First-principles data

When AlS (space group R3m) is calculated with rev-vdW-DF2, the volume of the conventional unit cell (hexagonal axes, Z = 6) is 261.6 Å³.

We ran PBEsol on C2Ti3 (space group R-3c) and found that its unit cell volume (hexagonal axes) is 350.5 Å³ and its number of formula units Z is 6.

We ran r2SCAN+D4 on AuBrH3N (space group P2_1/m) and found that its unit cell volume is 172.6 Å³ and its number of atoms in the cell is 12.

When GeSi4Sn (space group P3m1) is calculated with PET-OMAD-S (machine-learned potential), the volume of the conventional unit cell (Z = 2) is 271.5 Å³ and the volume per atom is 22.62 Å³.